Calculated properties

Calculations on HfNbS4 in P2/m with PBE+D3(BJ) yield a volume of the conventional unit cell (6 atoms) of 118.2 Å³.

Calculations on FeSbSe in P21/c with PET-OMat-S (machine-learned potential) yield a volume of the conventional unit cell (Z = 4) of 217.2 Å³.

With r2SCAN, we obtain for RbCu3OSe in P3m1 a volume of the conventional unit cell of 138.7 Å³ and a number of atoms in the cell of 6.

Calculations on FeCo4Al in C2/m with r2SCAN yield a volume of the conventional unit cell of 137.0 Å³ and a number of atoms in the cell of 12.